{"compound": "Al3Pt7", "space_group": "C2/m", "method": "DFT (r2SCAN)", "formation energy relative to the convex hull [meV per atom]": 23, "cohesive energy (E_coh) [eV per atom]": 5.87, "DOS(EF) [per eV per atom]": 0.37, "Sommerfeld parameter γ from the bare DOS at EF [mJ/(mol K²)]": 8.8, "density ρ [g cm⁻³]": 16.34, "ΔEf with SOC [eV per atom]": -0.779}